TaP (P-6m2), on the lattice of MoP by PBEsol -> ⟨dNN⟩ 2.438 Å, average of the 6 shortest interatomic distances from the Ta site 2.438 Å
Al4Te2SeS, ultrathin sheet by PBE0@PBE (remark: doubtful) -> CBM depth below vacuum 3.16 eV
orthorhombic Ba2ZrTe4 (Pbam, orthorhombic) by r2SCAN -> ε∞ 8.32
hexagonal NaGeCl3 (P63, hexagonal) by HSEsol -> computed band-gap energy 4.44 eV
cubic ScMg3 (Fm-3m, cubic) by isotropic Eliashberg theory in PBEsol -> superconducting critical temperature Tc from the isotropic Eliashberg equations 0.0 K
SrNi4Cu (P-6m2) by r2SCAN -> max. atomic moment 0.58 μB, Js 0.24 T, Fermi-level spin polarization magnitude 64 %, lowest energy among non-FM spin configurations, referenced to FM 29 meV per magnetic atom
rhombohedral GaBAsSb (R3m, rhombohedral), (0001) in-plane biaxial strain of +1.6% by MACE-MPA-0 (machine-learned potential) -> atomic volume 21.4 Å^3/atom
hexagonal Ta2V3Al (P63/mmc, hexagonal) by r2SCAN -> net magnetization 0.00 Bohr magnetons per atom
L12 Pt3Ag (Pm-3m, cubic) by r2SCAN -> minimum optical phonon frequency ω_min at the Γ point (imaginary modes negative) 120.0 cm⁻¹, electron-phonon coupling constant λ 0.407, electronic mean free path ℓ at 300 K 11.32 nm
hexagonal LuPd2Al (P63/mmc, hexagonal) by r2SCAN -> ΔHf -0.96 eV per atom
hexagonal Ti4HgInC2 (P-6m2, hexagonal) by r2SCAN -> D_calc 7.36 g/cm^3, E_hull (compound itself excluded from the hull) 2 meV per atom, density of states at the Fermi level 0.42 per eV per atom
hexagonal TaW2CN2 (P-6m2, hexagonal), fixed TaNb2CN2 cell by PBEsol -> ⟨dNN⟩ 2.221 Å, average of the 6 shortest interatomic distances from the W site 2.218 Å
zinc-blende BP, biaxially strained by +1.5% in the (110) plane, cell otherwise fixed by PBE -> computed band-gap energy 1.19 eV; vs experiment: unstrained BP (F-43m): band gap = 2.1 eV (indirect)
cubic Li2IrAl (F-43m, cubic) by isotropic Eliashberg theory in PBEsol -> superconducting critical temperature Tc from the isotropic Eliashberg equations 0.0 K
wurtzite ZnS (P63mc), +0.8% biaxial strain in the (0001) plane by PBE -> strain-induced change in total energy 1.075 meV per atom, average in-plane stress (tensile positive) 1.120 GPa
orthorhombic Pd2InSb (Pmn21, orthorhombic) by PBE (remark: doubtful: it includes the strain energy of another functional's geometry) -> ΔHf -0.38 eV per atom
GdPt3B (P4mm) by r2SCAN -> D_calc 15.65 g/cm^3, E_hull (compound itself excluded from the hull) -60 meV per atom, cohesion energy 6.43 eV per atom, density of states at the Fermi level 0.15 per eV per atom
TaI3Br2 (P-1) by r2SCAN+rVV10 -> D_calc 5.52 g/cm^3, E_hull (compound itself excluded from the hull) 9 meV per atom, cohesion energy 3.34 eV per atom
rhombohedral KCaI3 (R3c, rhombohedral) by r2SCAN+rVV10 -> E_hull (compound itself excluded from the hull) 39 meV per atom
tetragonal HfTiN2 (P4/mmm, tetragonal), (001) in-plane biaxial strain of +2% by PET-OMAD-S (machine-learned potential) -> minimum optical phonon frequency ω_min at the Γ point (imaginary modes negative) 195.0 cm⁻¹
rhombohedral SnB3 (R-3m, rhombohedral) by r2SCAN -> atomic volume 12.1 Å^3/atom
orthorhombic LuAu (Pnma, orthorhombic) by r2SCAN -> net magnetization 0.00 Bohr magnetons per atom
L10 AuCu (P4/mmm, tetragonal), (001) in-plane biaxial strain of +1% by EAM (force field) (remark: without LO-TO splitting) -> highest-frequency Γ mode without LO–TO splitting 198 cm⁻¹
tetragonal HfZrBSi (P4/mmm, tetragonal) by r2SCAN -> minimum optical phonon frequency ω_min at the Γ point (imaginary modes negative) 113.3 cm⁻¹, phonon contribution to the basal-plane electrical resistivity at 300 K 11.79 uOhm cm, phonon-limited electrical resistivity ρc at 300 K 12.45 uOhm cm, electron-phonon coupling constant λ 0.370, electronic mean free path ℓ at 300 K 11.08 nm